Calculated properties

With PET-OMat-S (machine-learned potential), we obtain for Ag6ClHS2 in C2, No. 5 a unit cell volume (Z = 2) of 402.4 Å³. Calculations on gold germanide (Au3Ge) in Fm-3m, No. 225 with DFT (PBEsol) yield a volume of the unit cell of 280.7 Å³, a number of atoms in the cell of 16 and a volume per atom of 17.54 Å³. Calculations on ordered Cd0.5Zn0.5Te in P3m1, No. 156 with DFT (PBEsol) yield a cell volume V (4 atoms) of 124.2 Å³. With SCAN+rVV10, we obtain for BrSbTe in P3m1, No. 156 a volume of the conventional unit cell (3 atoms) of 99.05 Å³. With DFT (PBEsol), we obtain for CaSrO4 in I422 a unit-cell volume of 149.1 Å³ and a number of atoms in the cell of 12. With r2SCAN meta-GGA, we obtain for Ni2TaAl in Fm-3m a volume of the unit cell (16 atoms) of 209.1 Å³. Calculations on ordered ZnSn0.5Ge0.5As2 in C2, No. 5 with DFT (PBEsol) yield a unit cell volume of 379.2 Å³ and a number of atoms in the cell of 16. Calculations on Ba2Pt2Pd2Sb3 in I-4m2 with r2SCAN meta-GGA yield a unit cell volume (18 atoms) of 461.2 Å³. Calculations on AsNa3S3 in R3c, No. 161 with DFT (PBEsol) yield a volume of the conventional unit cell (hexagonal axes, 42 atoms) of 904.7 Å³ and a volume per atom of 21.54 Å³. Calculations on Pb in Fm-3m with LAK yield a volume of the conventional unit cell of 139.5 Å³ and a number of atoms in the cell of 4. Calculations on BNbO4 in I41/amd with DFT (PBEsol) yield a unit cell volume of 211.9 Å³, a number of atoms in the cell of 24 and a volume per atom of 8.829 Å³. With DFT (PBEsol), we obtain for NbMo3 in Fm-3m a volume of the unit cell of 252.7 Å³ and a number of atoms in the cell of 16. With r²SCAN+rVV10, we obtain for cesium manganese indium telluride (CsMnInTe3) in C2/c, No. 15 a unit cell volume of 3712 Å³ and a number of atoms in the cell of 96. Calculations on AuCu2Sn in Amm2 with PET-OMat-S (machine-learned potential) yield a unit cell volume of 263.4 Å³ and a number of formula units Z of 4. Calculations on CdNi2O8P2 in Fddd, No. 70 with PBE+U yield a conventional cell volume (Z = 8) of 1262 Å³ and a volume per atom of 12.13 Å³. With PET-OMat-S+D3(BJ) (machine-learned potential), we obtain for sodium vanadium oxide (Na3VO4) in I-42m, No. 121 a cell volume V of 238.6 Å³ and a number of formula units Z of 2. With DFT (PBEsol), we obtain for CdMgS2Se2Zn2 in Cm, No. 8 a volume of the conventional unit cell of 367.3 Å³ and a number of formula units Z of 2. With r²SCAN+U, we obtain for magnesium nickel zirconium oxide (MgNiZrO4) in P4/nmm, No. 129 a volume of the conventional unit cell (Z = 2) of 150.1 Å³. With r2SCAN meta-GGA, we obtain for intermetallic TaW6 in R-3, No. 148 a unit cell volume (hexagonal axes, Z = 3) of 340.2 Å³. With r²SCAN+rVV10, we obtain for sodium platinum bromide (Na2PtBr6) in R-3, No. 148 a unit cell volume (hexagonal axes, 27 atoms) of 741.7 Å³. Calculations on InSbTe2 in R-3m, No. 166 with r2SCAN meta-GGA yield a cell volume (hexagonal axes, Z = 3) of 385.0 Å³. Calculations on CrGaInO6Sc in R3, No. 146 with PET-OMat-S (machine-learned potential) yield a volume of the conventional unit cell (hexagonal axes, Z = 3) of 341.2 Å³ and a volume per atom of 11.37 Å³. Calculations on ordered PbZr0.5Ti0.5O3 in P4/mmm, No. 123 with DFT (PBEsol) yield a cell volume (10 atoms) of 131.2 Å³. With r2SCAN meta-GGA, we obtain for nickel silicide (Ni3Si2) in Pmmn, No. 59 a volume of the unit cell (Z = 2) of 114.4 Å³.